Computed values

ScPd$_2$In$_3$ (Pmc2$_1$, #26) / r²SCAN / elastic modulus c$_{44}$ 30.5 GPa / elastic modulus c$_{55}$ 51.1 GPa / elastic modulus c$_{66}$ 39.9 GPa
NaMn(SCN)3·3H2O (P-3) / r2SCAN+rVV10 / elastic modulus c$_{11}$ 38.9 GPa / elastic modulus c$_{12}$ 20.3 GPa / elastic modulus c$_{13}$ 11.1 GPa / elastic modulus c$_{33}$ 24.8 GPa / elastic modulus c$_{44}$ 8.5 GPa / elastic modulus c$_{14}$ 3.6 GPa
Ru2PdGa3 (Cmmm) / r²SCAN / elastic modulus c$_{11}$ 335 GPa / elastic modulus c$_{12}$ 153 GPa / elastic modulus c$_{13}$ 152 GPa / elastic modulus c$_{22}$ 303 GPa / elastic modulus c$_{23}$ 137 GPa / elastic modulus c$_{33}$ 325 GPa
IrZnIn (Pmmm, #47) / r²SCAN / elastic modulus c$_{44}$ 22.9 GPa / elastic modulus c$_{55}$ 63.5 GPa / elastic modulus c$_{66}$ 62.1 GPa